Calculations on KCu2TaSe4 (Ama2) with r2SCANh yield a formation energy from the elements of -0.91 eV/atom.

Calculations on Cs$_{2}$CdAsH (P2$_{1}$/m, no. 11) with GGA-PBEsol (remark: without LO-TO splitting) yield a highest Γ-point phonon frequency of 1204 cm-1.

With r²SCAN, we obtain for V$_{6}$IrPd (Pm-3, no. 200) a shear modulus of 108 GPa, a Young's modulus of 280 GPa, a Poisson coefficient of 0.30, a theoretical density of 9.27 g/cc, a bulk modulus B of 234 GPa and an A^U of 0.29.

Calculations on ScTaRh$_{2}$Sb$_{2}$ (Pmn2$_{1}$, no. 31) with r²SCAN yield an electron mass parallel to the c-axis of 0.52 m_0, an electron mass parallel to the a-axis of 1.0 m_0 and an electron effective mass along b of 1.4 m_0.

Calculations on electrons in Nb$_{2}$Ru$_{3}$Sn$_{2}$ (R3m, no. 160) with r2SCAN + spin-orbit coupling (remark: The undoped crystal's own electrons and holes change the coefficient by 10 μV/K or more up to 10¹⁸ per cm³ at 300 K, up to 10¹⁹ at 600 K and up to 10²⁰ at 900 K, and the second set's often at heavier doping and lower temperature too. Those values hang on the gap, and on giving electrons and holes the same relaxation time. HSE06 gives these bands a gap of 0.69 eV) yield a S (300 K, doping 1e+18 cm⁻³) of -430 uV/K, a S (300 K, doping 1e+19 cm⁻³) of -248 uV/K, a S (300 K, doping 1e+20 cm⁻³) of -91 uV/K and a S (300 K, doping 1e+21 cm⁻³) of -19 uV/K.

Calculations on the (100) surface plane of Ba$_{2}$CaWO$_{6}$ (I4/m, no. 87) with r²SCAN yield a γ$_{surf}$ of 1.07 J m⁻².

Calculations on the (11-20) surface plane of NaAgCdSe$_{2}$ (P3m1, no. 156) (6.5-Å-thick slab) with vdW-DF-cx yield a surface ionization energy of 4.88 eV.

With r²SCAN, we obtain for the (001) surface plane of Ba$_{2}$MoO$_{5}$ (P1, no. 1) (terminated by O over MoO, from the bulk band edges) a surface EA of 3.42 eV.

Calculations on MnTaO$_{4}$ (P2/c, no. 13) with r2SCAN + spin-orbit coupling yield a manganese orbital moment m$_{orb}$ for the [1 0 −0.71] spin direction of -0.026 μB and a μ$_{orb}$ of Mn (spins ∥ b) of -0.023 μB.

With r²SCAN, we obtain for Nb$_{3}$Ni$_{5}$Sb$_{5}$ (C2, no. 5) a first-order pressure coefficient of the electronic gap of 1.3 meV/GPa, a calculated volume deformation potential of the band gap a$_{V}$ of -0.16 eV, a calculated logarithmic volume derivative of the minimum direct bandgap of 0.17 eV and a bulk modulus B of 123 GPa.

Calculations on RbCsCd$_{2}$As$_{2}$ (P-3m1, no. 164) with SevenNet-l3i5 (machine-learned potential) yield a lowest ω$_{opt}$(Γ) (< 0 if imaginary) of 28.97 cm-1.

Calculations on Mo3Si4 (I4/mmm) with r²SCAN yield a mean atomic volume of 13.7 Å^3/atom.